First-principles data

compound  space group  method  result
cubic Ag3NO4  P-43n  PBE  volume of the conventional unit cell (16 atoms) 208.6 Å³
triclinic Zr2Br5Cl3  P1  PBE+D3(BJ)  volume of the conventional unit cell (10 atoms) 308.1 Å³
TiNiSi  F-43m  PBEsol  volume of the conventional unit cell 167.9 Å³; number of formula units Z 4
Rb3LaU2Se6  C2/m  r2SCAN+rVV10  volume of the conventional unit cell 782.9 Å³; number of atoms in the cell 24